With DFT (r2SCAN), we obtain for Rh2Sn5 (C2/c, monoclinic) an energy of formation of -0.3 eV per atom.
Calculations on Sr6MgHf(BO3)6 (R-3, rhombohedral) with DFT (r2SCAN) yield an energy of formation of -3.1 eV per atom.